* CoNiHg2 [P4/mmm]: r²SCAN+rVV10 (remark: another spin order may be lower) magnetic moment 1.70 μB per formula unit
* Ca<sub>4</sub>Ga<sub>5</sub>As [Immm]: DFT (r2SCAN) magnetic moment 0.00 μB per formula unit
* C15 HfZn<sub>2</sub> [Fd-3m]: DFT (r2SCAN) magnetic moment 1.03 μB per formula unit
* cubic perovskite BaRuO3 [Pm-3m]: optB88-vdW magnetic moment 1.41 μB per formula unit
* BaBe2Si2O7 [Pmn21]: DFT (r2SCAN) magnetic moment 0.00 μB per formula unit
* RbTlSe [P21/m]: r²SCAN+rVV10 magnetic moment 0.00 μB per formula unit
* Ba4MnZn3Ge4 [I-42m]: MS2 (remark: another spin order may be lower) magnetic moment 4.57 μB per formula unit
* ZnSi3C2N2 [Pmn21]: r²SCANh magnetic moment 0.00 μB per formula unit